At the r2SCAN+rVV10 level, trigonal Ba2CdZnO2Te2 (space group P3m1) shows an ab-plane hole mass of 0.53 m0 and a m*_h,∥c of 22 m0.